Simulation summary

Within r²SCAN+SOC, PaOSCl (R3m) is found to have a r2SCAN+SOC band gap of 1.67 eV.

Cu6AlSn (P-6m2) (on the lattice of Cu6InSn) was studied in r²SCAN, where its mean nearest-neighbour distance equals 2.614 angstrom and its ⟨dNN⟩ (Al site, 12-fold coordination) equals 2.705 angstrom.

Within r²SCAN, La3Al4Ge2 (C2/m, no. 12) is found to have a ħω_p (intraband, unscreened) of 3.17 eV, a lowest unscreened intraband plasma energy over electric-field directions of 2.55 eV, a ħω of the lowest plasmon of 13.22 eV, a −ε1/ε2 at 633 nm of 0.04, an opaque-surface solar absorptance α_sol of 47 % and a light transmittance τv of a 10 nm layer of 30 %.

Cu9Ga2Ge (P4/mmm, no. 123) was studied in r²SCAN, where its elastic constant C11 equals 190 GPa, its elastic constant C12 equals 120 GPa, its elastic constant C13 equals 129 GPa, its elastic constant C33 equals 183 GPa, its elastic constant C44 equals 76.2 GPa and its elastic constant C66 equals 75.7 GPa.

Interstitial N in Cu2In2TeS3 (C2) was studied in the study of a defect (r²SCAN, against HSE06's band edges), where its defect formation energy at mid-gap under the most favorable growth conditions equals 3.38 eV and its formation energy of the interstitial with the Fermi level at midgap, referenced to the pure element equals 2.35 eV.

Within r²SCAN+rVV10, WMo2Te4Se2 (P3m1, no. 156) is found to have a mh* (ab plane) of 0.55 m_0.

Sr3BiN (110)/KCl (110), fit 2 was studied in r²SCAN+rVV10, where its W_sep equals 0.522 J m⁻², its closest atomic contact across the interface equals 2.90 angstrom and its interface dipole (ID) equals 0.399 eV.

Within r²SCAN, LaPdGe2Si (I4mm, no. 107) (+2% biaxial strain in the (100) plane, other dimensions held) (remark: doubtful) is found to have a strain energy per atom of 9.805 meV/atom.

CoPd3 (R-3m, no. 166) was studied in r²SCAN, where its Drude plasma energy ħΩ_p equals 6.35 eV, its root mean square (RMS) electron velocity on the Fermi surface equals 5.00 ×10⁵ m/s, its ρλ equals 7.33 ×10⁻¹⁶ Ω m², its smallest principal plasma frequency equals 5.03 eV, its maximum plasma energy ħω_p equals 6.91 eV and its electrical resistivity times electron mean free path (ρ·λ) for transport along the best axis equals 5.91 ×10⁻¹⁶ Ω m².

Within r²SCAN, NbGa (I41/amd, no. 141) is found to have an elastic constant C11 of 256 GPa, an elastic constant C12 of 140 GPa, an elastic constant C13 of 103 GPa, an elastic constant C33 of 303 GPa, an elastic constant C44 of 51.4 GPa and an elastic constant C66 of 170 GPa.

Pb6Se5S (C2/m, no. 12) was studied in r²SCAN+rVV10, where its volume per atom equals 28.5 Å3/atom.

V2PtN (P63/mmc, no. 194) was studied in r²SCAN, where its real relative permittivity (n² − k²) at 633 nm equals 0.24 and its optical dielectric constant (imaginary part, 633 nm) equals 42.

Ca3Mn2W2O12 (P1, no. 1) was studied in r²SCAN+U, where its ΔE_hull equals 81 meV/atom and its mass density equals 5.81 g/cm3.

Zr4CuAg (P4/mmm, no. 123) was studied in r²SCAN, where its worst-axis resistivity scaling figure of merit ρ0 × λ equals 29.8 ×10⁻¹⁶ Ω m².

Sc3Ni20B6 (Fm-3m, no. 225) was studied in r²SCAN, where its average Bader volume of Sc equals 9.3 Å³, its average Bader volume of Ni equals 11.0 Å³ and its average Bader volume of B equals 7.5 Å³.

Na2ZrCl6 (R-3) was studied in HSE, where its calculated bandgap energy equals 4.91 eV.